V$_2$MnCoIr$_2$Al$_2$ [P$\bar{4}$m2] by DFT (r2SCAN) → field gradient Vzz (Al) -0.41 ×10²¹ V/m², field gradient's asymmetry (Al) 0.72, quadrupole coupling size (Al) 1.46 MHz, highest NQR line (Al) 0.406 MHz
KYMgBr6 [P-31c] by r2SCAN+rVV10 → energy above hull 21 meV/atom, cohesive energy 3.73 eV/atom, density 3.51 g/cm³
Nb$_2$V$_4$W$_3$ [P$\bar{3}$m1] by DFT (r2SCAN) → bulk modulus 227 GPa
Y4IrSi3 [Pmm2] by DFT (r2SCAN) → shear modulus 50 GPa, Young's modulus 128 GPa
BiSc(BO$_3$)$_2$ [R$\bar{3}$], Bi monovacancy (VBi), Δμ at the growth limit of lowest defect ΔH$_f$ by r2SCAN with HSE06 band edges → formation energy with Fermi level at valence band top (charge +1) 6.33 eV, formation energy with Fermi level at valence band top (charge 0) 7.22 eV, formation energy with Fermi level at valence band top (charge -1) 7.54 eV, formation energy with Fermi level at valence band top (charge -2) 7.58 eV, formation energy with Fermi level at valence band top (charge -3) 8.89 eV
CaAg$_2$Al$_2$ [I4/mmm] by DFT (r2SCAN) → bulk modulus 69 GPa
2H-ScCuO$_2$, Re at the Sc position (ReSc), Re doping level: 25% by DFT-LDA → net spin moment of the cell 1.98 μB, largest spin moment on one atom 1.088 μB
RhInGe [P$\bar{6}$2m] by DFT (r2SCAN) → states at the Fermi level 0.39 per eV per atom
HfSnSe$_2$Te$_2$ [C2/m] by r2SCAN+D3(BJ) → volume 28.4 Å³/atom
P6$_3$mc CdS(11$\bar{2}$0) grown on P2$_1$2$_1$2$_1$ Ag$_2$SiO$_3$(001) by r2SCAN+rVV10 → work of separation 1.18 J/m², shortest distance across 2.18 Å, interface dipole 0.51 eV
AgAs$_2$ [P2$_1$/c] by DFT (r2SCAN) → elastic constant (C46) -11.2 GPa
Fm$\bar{3}$m HfB$_{12}$(110) grown on Pm$\bar{3}$m BaZrO$_3$(110) by r2SCAN+rVV10 (remark: this method failed a lab check: work of separation) → work of separation 2.63 J/m²
CaPt$_2$B$_2$C [I4/mmm], neutral C monovacancy (VC), 30-atom supercell by r2SCAN+SOC → density of states within about 0.4 eV of the Fermi level 0.183 states/eV per atom
Pa$_7$Te [Fm$\bar{3}$m] by DFT (r2SCAN) → absorption of a small sphere in water (400 to 700 nm) 9.1 μm²/μm³, absorption of a small sphere in water (700 to 1350 nm) 2.6 μm²/μm³
Ba$_5$V$_5$O$_{14}$ [P$\bar{3}$m1], (01$\bar{1}$1)-oriented surface, top layer Ba, then O, from the bulk band edges by DFT (r2SCAN) → surface electron affinity 1.78 eV
KSrAsO$_4$·8H$_2$O [I4$_1$md] by hybrid DFT (HSE06) → calculated least direct gap 6.34 eV, calculated band gap with spin-orbit coupling 6.34 eV
Fe$_4$O$_3$F$_5$ [Pc] by hybrid DFT (HSE06) → calculated least direct gap 1.62 eV
BiSb5 [Cc] by r2SCAN+rVV10 → elastic constant (C11) 94.2 GPa, elastic constant (C12) 27.7 GPa, elastic constant (C13) 22.5 GPa, elastic constant (C22) 92.8 GPa, elastic constant (C23) 23.3 GPa, elastic constant (C33) 37.2 GPa
ZnGaAlS$_4$ [I$\bar{4}$] by DFT (PBEsol) → volume 20.4 Å³/atom
Mg2Rh3Sn [P-3m1] by DFT (r2SCAN) → bulk modulus 154 GPa
LiDyP$_4$O$_{12}$ [C2/c] by DFT (r2SCAN) → distance to the next valence band 0.00 eV
Pm-3m NiAl(110) on P63/mmc WS2(0001) by r2SCAN+rVV10 → shortest distance across 2.27 Å, interface dipole 0.18 eV
Ta$_2$Rh$_2$GaSb [I$\bar{4}$2d] by DFT (r2SCAN) → nearest neighbours (Ta–Rh) 2.57 Å, nearest neighbours (Rh–Ga) 2.61 Å, nearest neighbours (Rh–Sb) 2.63 Å
C10H22O2 [P21/c] by r2SCAN+rVV10 → mean Bader basin volume (C) 7.8 Å³, mean Bader basin volume (H) 5.9 Å³, mean Bader basin volume (O) 16.4 Å³
Nb$_{0.7}$Ti$_{0.3}$O$_{2.35}$ in contact with InGaAs$_2$ by r2SCAN with hybrid band edges (remark: a learned potential made the glass; this method failed its lab check) → electron barrier 1.396 eV, hole barrier 3.396 eV
SbI3 on WS2 by r2SCAN+rVV10 with HSE06 band edges → electron barrier from the lower sheet into the upper -0.232 eV
TiCrC [P$\bar{6}$2m] by DFT (r2SCAN) → reflectance (450 nm) 52 %, reflectance (550 nm) 56 %, reflectance (633 nm) 56 %, reflectance (650 nm) 57 %
beta-Zn$_2$P$_2$O$_7$ [C2/m], S at the O position (SO), 8j position, fractional coordinates 0.22, 0.15, 0.22, at the defect's most favourable allowed chemical potentials by r2SCAN with HSE06 band edges → formation energy with Fermi level at valence band top (charge +2) -1.49 eV, formation energy with Fermi level at valence band top (charge 0) 1.36 eV, formation energy with Fermi level at valence band top (charge -1) 7.24 eV, formation energy with Fermi level at valence band top (charge -2) 11.27 eV
amorphous As$_{28}$Ga$_{12}$Ge$_{11}$Se$_{49}$ by r2SCAN+rVV10 (remark: a learned potential made the glass; this method failed its lab check; its conductivities tend to be low) → Allen-Feldman thermal conductivity (100 K) 0.159 W/(m K), Allen-Feldman thermal conductivity (150 K) 0.171 W/(m K), Allen-Feldman thermal conductivity (200 K) 0.176 W/(m K), Allen-Feldman thermal conductivity (250 K) 0.179 W/(m K), Allen-Feldman thermal conductivity (400 K) 0.182 W/(m K), Allen-Feldman thermal conductivity (500 K) 0.183 W/(m K)
HfZr$_3$O$_8$ [I$\bar{4}$2m], (001)-oriented surface, top layer 2 O, then HfZr, from the bulk band edges by DFT (r2SCAN) → surface ionization energy 8.24 eV
La$_2$CoNiSi$_4$ [Amm2] by DFT (r2SCAN) → formation energy -0.76 eV/atom
La$_2$Au$_3$Ga$_4$Al [P$\bar{4}$m2] by DFT (r2SCAN) → reflectance (450 nm) 52 %, reflectance (550 nm) 54 %, reflectance (633 nm) 55 %, reflectance (650 nm) 55 %